Pt5S3Se5Te2 [P3m1, #156] by HSE06+D3(BJ) (remark: doubtful: it relaxed to a cell whose proportions differ from the given one's by over 8%) -> unit cell volume 286.9 Å³, number of atoms in the cell 15, volume per atom 19.13 Å³
La2PtSe [R-3m, #166] by MACE-MPA-0 (machine-learned potential) -> unit cell volume (hexagonal axes) 346.2 Å³, number of formula units Z 3